Simulation summary

crystal & symmetry & case & functional & remark & result \\
\hline
YPtGe$_{2}$ & Immm, orthorhombic & neutral germanium vacancy (V$_{\mathrm{Ge}}$), Wyck. 8l, x/a = 0, y/b = 0.35, z/c = 0.2, Ge-rich chemical potential limit & r²SCAN & - & energy of formation with atoms fixed at their unrelaxed positions 1.71 eV; net moment change 0.0 μ_B \\
Ge2SeTe & Pm & - & TPSS & doubtful: it includes the strain energy of another functional's geometry & ΔE relative to the R3m ordered structure (40% unlike pairs) 3.921 meV/atom \\
interface of BaTiO$_{3}$ with PbTiO$_{3}$, strained to PbTiO$_{3}$ (001) & - & - & a dielectric-dependent hybrid+SOC & - & valence band offset of BaTiO$_{3}$ with respect to PbTiO$_{3}$ -0.841 eV; calculated energy gap of BaTiO$_{3}$ 3.198 eV; calculated energy gap of PbTiO$_{3}$ 2.467 eV \\
Zr$_{2}$CN & Pnnm, orthorhombic & - & r²SCAN & - & V/N 12.6 Å³/atom \\
NdCu6O8Cl & Fm-3m & - & HSE & 4f levels left out & calculated energy gap for one spin direction 2.38 eV \\
AgZnTe2 & I-42d & - & r²SCAN+rVV10 & - & formation energy -0.18 eV/atom \\
MnPt$_{2}$Se$_{6}$ & P$\bar{3}$1m, trigonal & - & HSE & - & calculated band gap E$_{g}$ 0.45 eV \\
KBi2CuS4 & Cmc21 & Bi vacancy, site 4a at 0 0.35 0.21 & r²SCAN with HSE06 band edges & further charges may be stable & (+/2−) CTL above the VBM 0.42 eV; (+/2−) CTL below the CBM 1.08 eV; (2−/3−) CTL above the VBM 0.48 eV; (2−/3−) CTL below the CBM 1.02 eV \\